First-principles data

formula, symmetry, method, result
Mg3WN4, Pmn21, DFT (r2SCAN), field gradient Vzz (W) 9.51 ×10²¹ V/m²; field gradient's asymmetry (W) 0.20
ReCs₂Br₆, Fm3̄m, r2SCAN+rVV10, "electrons per atom (filled shells, Cs 5p) 6.0; band centre from the valence band top (filled shells, Cs 5p) -7.10 eV; electrons per atom (filled shells, Re 5d) 5.1; band centre from the valence band top (filled shells, Re 5d) -2.77 eV; electrons per atom (filled shells, Br 4p) 5.4; band centre from the valence band top (filled shells, Br 4p) -2.16 eV"